Q: What does TPSS give for Ta2IrAl3 (P63/mmc) (at 4 GPa)?
A: The density of electronic states g(E) within roughly 0.4 eV on either side of the Fermi level is 0.511 states/eV per atom.

Q: What does r²SCAN+U give for Ni2Mn3O8 (C2/m)?
A: The u_rms(O) along a at 298 K is 0.072 Å, the rms displacement of O along the b axis at 298 K is 0.064 Å and the u_rms of O along c at 298 K is 0.068 Å.

Task: estimate the r²SCAN+U result for Li2NpO4 (Pnma).
Answer: E_hull 0.0 meV/atom and theoretical density 6.54 g/cm^3

Task: estimate the Boltzmann equation in r²SCAN result for CdZn3Se4 (P-43m).
Answer: κL anisotropy (max/min) at 300 K from the r²SCAN phonon BTE 1.00, smallest principal value of the lattice thermal conductivity tensor at 300 K from the Boltzmann transport equation with r²SCAN 8.30 W/m-K, r2SCAN average phonon linewidth-to-frequency ratio at 300 K 1.3 % and average lattice thermal conductivity at 300 K from the Boltzmann transport equation with r2SCAN 8.30 W/m-K

Task: estimate the r2SCAN meta-GGA result for TiIrSi (Pnma).
Answer: Bader volume averaged over Ti sites 9.8 Å^3, Bader volume averaged over Ir sites 22.0 Å^3 and Bader volume averaged over Si sites 11.5 Å^3

Q: What does HSE06 hybrid DFT give for Ba2BiBr (R-3m)?
A: The calculated Eg^dir is 1.45 eV, the calculated SOC-corrected band gap is 0.80 eV and the calculated minimum vertical band gap in the presence of SOC is 1.10 eV.

Task: estimate the r2SCAN meta-GGA result for Na5PbO5 (C2/m).
Answer: occupation n_6s per Pb atom 1.0, occupied Pb 6s band center relative to the Fermi level -6.46 eV, occupation n_6p per Pb atom 1.0, occupied Pb 6p band center relative to the Fermi level -2.71 eV, occupation n_2p per O atom 5.1 and occupied O 2p band center relative to the Fermi level -1.20 eV

Task: estimate the r²SCAN+rVV10 result for I41/amd Sn(110) on Pmn21 Cu2MgSiSe4(010).
Answer: shortest distance across the interface 2.61 Å and interfacial dipole energy 0.09 eV